Calculated properties

crystal	space group	case	functional	remark	result
Fe3Pd4Si	I4/mmm	-	r2SCAN	not the ground state	largest local magnetic moment (spin contribution) 3.297 Bohr magnetons
UCr$_2$Al$_{20}$	Fd-3m	-	r2SCAN	-	NN Cr–Al separation 2.54 Å; nearest-neighbour Al–Al distance 2.68 Å; NN U–Al separation 3.10 Å
Nb$_2$Rh$_9$Cu	P4/mmm	-	r2SCAN	-	average Bader volume of Nb 11.7 Å³; average Bader volume of Rh 15.0 Å³; average Bader volume of Cu 10.8 Å³
Ca$_3$AsP	P2$_1$/c	-	r²SCAN+rVV10	-	calcium phonon band centre 171 cm-1; arsenic phonon band centre 132 cm-1; phosphorus phonon band centre 220 cm-1
Y$_2$MnPt$_9$	I4/mmm	-	PBEsol	not the ground state	net spin moment 0.3 Bohr magnetons per atom
SrLaAgSe$_3$	Pnma	-	HSE06	-	calculated minimum vertical gap between the valence and conduction bands 2.16 eV; bandgap calculated with spin–orbit coupling (SOC) 2.13 eV
Zr$_6$AuP$_2$	P-62m	-	r2SCAN	-	ρ(300 K) 65 μΩ-cm
Ag(001)/HfSiO$_4$(100)	-	-	r²SCAN+rVV10	-	film–substrate separation 2.11 Å
K$_3$AgS$_2$	R-3c	-	r²SCAN+rVV10	-	V$_{zz}$ at the K nucleus 1.49 ×10²¹ V/m²; η$_Q$(K) 0.59; K quadrupolar coupling constant C$_Q$ (absolute value) 2.17 MHz; position of the highest-frequency peak in the potassium NQR spectrum 1.14 MHz; V$_{zz}$ at the Ag nucleus -26.3 ×10²¹ V/m²; η$_Q$(Ag) 0.00
ScTaSn	P4/nmm	-	r2SCAN	-	V$_{zz}$ at the Sc nucleus -2.31 ×10²¹ V/m²; η$_Q$(Sc) 0.00; Sc quadrupolar coupling constant C$_Q$ (absolute value) 12.3 MHz; position of the highest-frequency peak in the scandium NQR spectrum 2.64 MHz; V$_{zz}$ at the Ta nucleus 10.3 ×10²¹ V/m²; η$_Q$(Ta) 0.00
RbSn2Cl5	I4/mcm	holes	HSE06 with spin–orbit coupling	-	maximum S²σ/τ at 300 K 14 ×10¹⁰ W/(m K² s); maximum S²σ/τ at 600 K 18 ×10¹⁰ W/(m K² s); maximum S²σ/τ at 900 K 18 ×10¹⁰ W/(m K² s)
SiB$_{10.286}$C$_3$ glass (density 2.439 g/cm³)	-	-	r²SCAN+rVV10	a learned potential made the glass	Young's modulus of elasticity 306.486 GPa; avg. bond length 1.760 Å; formation energy relative to the pure elements 0.248 eV atom⁻¹; hydrostatic pressure P -2.849 GPa
Ag$_2$MgSnSe$_4$	I-42m	(103) face, terminated by Se over Sn, from the bulk band edges	r²SCAN+rVV10	-	valence band maximum below the vacuum level 5.6 eV
H$_3$F$_2$	P1	at 3 GPa	rVV10	-	V/N 8 Å3/atom
Ac2Be2SiO7	P-421m	-	r2SCAN	-	average Bader volume of Be 1.5 Å³; average Bader volume of Ac 20.7 Å³; average Bader volume of Si 2.9 Å³; average Bader volume of O 14.9 Å³
Cd$_3$ZnTe$_4$	P-43m	electron carriers	r²SCAN with spin–orbit coupling	-	thermopower at 300 K for a doping level of 1e+18 cm⁻³ -201 μV/K; thermopower at 300 K for a doping level of 1e+19 cm⁻³ -66 μV/K
trigonal Ge$_2$Sb$_2$Te$_5$(0001) deposited on tetragonal ZnP$_2$(001)	-	-	r²SCAN+rVV10	-	interfacial work of separation 0.363 J m⁻²; shortest distance across the interface 2.81 Å; interfacial dipole energy -0.223 eV
C$_5$H$_6$AgNO$_3$	P2$_1$/c	-	r²SCAN+rVV10	-	modulus of rigidity 7.7 GPa; Young's modulus of elasticity 20.3 GPa; Poisson ratio 0.32; ρ 2.69 g cm⁻³; incompressibility K 15.9 GPa; universal anisotropic index 3.7
CsNp(PO$_4$)$_2$	P-3	-	r²SCAN+U	-	V/N 18 Å3/atom
GaGeF$_5$	Immm	-	r2SCAN	-	effective hole mass parallel to a 0.96 mₑ; hole effective mass along c 2.1 mₑ; hole effective mass along the b axis 8.7 mₑ
LaFe$_9$Si$_4$	I4/mcm	-	r2SCAN	-	incompressibility 115 GPa
YPdScSe3	Cmcm	-	r2SCAN	-	electron mass parallel to the a-axis 0.35 mₑ; electron mass parallel to the c-axis 0.70 mₑ; effective electron mass in the b direction 4.0 mₑ
TaCoAl$_5$	P4/mmm	-	r2SCAN	-	lightness in the CIE L*a*b* color space 75; color coordinate a* 1; color parameter b* 4; metric chroma C*$_{ab}$ 4
I-42d AgInSe2(110) on C2/m Ga4GeO8(001)	-	-	r²SCAN+rVV10 with HSE06 band edges	-	VBM of AgInSe$_2$ relative to Ga$_4$GeO$_8$ 2.61 eV; CBM of AgInSe$_2$ relative to Ga$_4$GeO$_8$ -0.758 eV
BaRaTe$_6$	P-4	-	WC	-	conduction-band effective mass 0.19 mₑ
CrRuRhGa	F-43m	-	r2SCAN	-	E$_f$ -0.4 eV atom⁻¹
Ca$_3$Ni$_6$PtC$_2$	R-3m	-	r2SCAN	-	NN Ni–C separation 1.92 Å; NN Ni–Pt separation 2.69 Å; NN Ca–Ni separation 2.86 Å; NN Ca–Pt separation 3.00 Å
La$_2$Cu$_5$Ga$_3$	Ibam	-	r2SCAN	-	La 5d partial density of states at the Fermi level per eV per La atom 1.22; La 4f partial density of states at the Fermi level per eV per La atom 0.099; Cu 3d partial density of states at the Fermi level per eV per Cu atom 0.16; Ga 4s partial density of states at the Fermi level per eV per Ga atom 0.059; Ga 4p partial density of states at the Fermi level per eV per Ga atom 0.91
Mn$_3$NiPd$_4$	Fmmm	-	r2SCAN	-	elastic stiffness C44 96.0 GPa; elastic stiffness C55 50.0 GPa; elastic stiffness C66 98.2 GPa
In$_2$Ga$_4$O$_9$	C2/m	-	HSE06	-	calculated electronic band gap 3.6 eV
Ti$_5$Si	R32	dilute boron substitutional on silicon ($\mathrm{B_{Si}}$)	r2SCAN	with a chemical potential of -2.14 eV for the replaced atom	heat of solution with respect to the pure elemental solute 0.00 eV
C$_6$H$_8$CdClO$_3$P	C2/c	-	HSE06	-	calculated minimum vertical gap between the valence and conduction bands 4.82 eV; bandgap calculated with spin–orbit coupling (SOC) 4.68 eV